Calculated properties

We ran r²SCAN on ScCo$_2$NiC (P4/mmm) and found that its saturation magnetic polarisation J$_s$ is 0.64 T and its spin polarisation P(E$_F$) is -31 %. When Sc$_3$MgN (Cm) is calculated with r²SCAN, the saturation magnetic polarisation J$_s$ is 0.16 T and the spin polarisation P(E$_F$) is 0.0 %.